r2SCAN+rVV10 gives C2/m CuAl(101̄) grown on Cm B₄C(010) a shortest distance across the interface of 1.96 Å.

r2SCAN predicts that Ba₂Zn₂AsPO [Cm] has a square root of the a-axis mean-square displacement of O at 298 K of 0.085 Å, an rms displacement u_rms of O along [010] at T = 298 K of 0.113 Å and a r.m.s. amplitude of thermal vibration of O along the c-axis at T = 298 K of 0.113 Å.

r2SCAN+D3(BJ) predicts that HgGaTeI [P3m1] has a hole conductivity effective mass (directional harmonic mean) of 0.351 m₀.

HSE06 predicts that VO2(B) [C2/m] has an electron effective mass along the lightest direction of 0.76 m₀, an electron effective mass along the heaviest direction of 10 m₀, an n-type DOS effective mass of 1.4 m₀, a CB effective density of states at 300 K of 4.1e+19 per cm³, a hole mass of 3.2 m₀ and an effective mass of holes mh along the lowest-mass direction of 1.7 m₀.